Computed values

PBEsol gives TaNb5 (Cmmm) a density of 10.19 g/cm³, a mean distance to the nearest neighbour of 2.827 Å, a lattice constant a of 4.630 Å, a lattice constant b of 9.829 Å, a lattice constant c of 4.625 Å and a mean distance from the Nb site to its 8 nearest neighbours of 2.834 Å.
r²SCAN gives PbGe7 (I-42m) a density of 5.981 g/cm³, a mean distance to the nearest neighbour of 2.493 Å, a lattice constant a of 5.838 Å, a lattice constant c of 11.66 Å and a mean distance from the Pb site to its 4 nearest neighbours of 2.680 Å.
r²SCAN+rVV10 gives HfCdAl38Sb40 (P-42m) a density of 4.36 g/cm³, a cohesive energy of 3.48 eV/atom and a states at Fermi level of 0.107 per eV per atom.
r²SCAN+rVV10 gives CsNbHg6P13 (P-3) a density of 6.12 g/cm³, an energy above competing phases of 217 meV/atom and a cohesive energy of 2.76 eV/atom.